Simulation summary

Crystal, Symmetry, System, Theory, Result, experiment
Y3AsSe2, C2/m, (131) surface, DFT (r2SCAN), γ_surf 0.65 J m-2, -
aragonite-type PbCO3, -, -, PBE0, computed smallest direct gap 5.62 eV, band gap 4.4 eV
Sc4Ni2PtAu, R-3m, -, DFT (r2SCAN), modulus of rigidity (G) 44.1 GPa; elastic modulus 118 GPa; ν 0.34; volumetric mass density 8.33 g/cc; inverse volume compressibility 122 GPa; universal elastic anisotropy index 0.00, -
C12H10B2N2O2, P21/c, -, r²SCAN+rVV10, Bader partial charge averaged over C sites 0.13 e; Bader partial charge averaged over H sites 0.14 e; Bader partial charge averaged over B sites 1.48 e; Bader partial charge averaged over O sites -1.37 e; Bader partial charge averaged over N sites -1.59 e, -
KGaSe3, P1, -, r²SCAN + SOC, hole-band spin splitting 39 meV; spin-orbit-induced spin splitting in the conduction band 61 meV, -
triclinic Na4P4O12·4H2O, -, -, DFT (r2SCAN), single-crystal elastic constant C24 2.0 GPa; single-crystal elastic constant C25 -0.3 GPa; single-crystal elastic constant C26 -2.2 GPa; single-crystal elastic constant C34 4.2 GPa; single-crystal elastic constant C35 -5.2 GPa; single-crystal elastic constant C36 -0.1 GPa, -
Zr5NbC5, C2/m, "(100) surface, 14.7 Å film", DFT (PBEsol), γ_surf 3.74 J m-2, -
half-Heusler ErAuSn, F-43m, -, DFT (r2SCAN), erbium 5d occupation number per atom 2.2; centre of gravity of the occupied Er 5d states with respect to the top of the valence band -2.99 eV; gold 5d occupation number per atom 9.5; centre of gravity of the occupied Au 5d states with respect to the top of the valence band -5.69 eV; tin 5s occupation number per atom 1.4; centre of gravity of the occupied Sn 5s states with respect to the top of the valence band -7.83 eV, -